Computed values

cubic ScF₃(110)/tetragonal InGaP₂(100) [zincblende (110)] junction by r2SCAN+rVV10 -> work of separation W_sep 0.99 J/m2, shortest interatomic distance across the interface 1.98 Å, interface dipole potential 1.44 eV